Computed values

Crystal; Symmetry; Theory; Result
BaMn3S4; I-42d; r²SCAN; "unit-cell volume (Z = 4) 780.2 Å³; volume per atom 24.38 Å³"
Ge2BiGaTe5; No. 8; PET-OMat-S (machine-learned potential); "unit-cell volume (18 atoms) 588.0 Å³; volume per atom 32.67 Å³"